Computed values

WAlSe$_{4}$ in Cmmm by r2SCAN+SOC -> cell volume V 269.6 Å³, number of formula units Z 2, volume per atom 22.47 Å³
Fe$_{4}$Ta$_{2}$O$_{9}$ in Cc by r2SCAN+U -> cell volume V (Z = 4) 678.0 Å³
BeZn$_{5}$SSe$_{5}$ in Pm by PET-MAD-S 1.6+D3(BJ) (machine-learned potential) -> cell volume V (Z = 1) 250.4 Å³
SrSe in R3m by PET-MAD-S 1.6 (machine-learned potential) -> cell volume V (hexagonal axes, 12 atoms) 372.5 Å³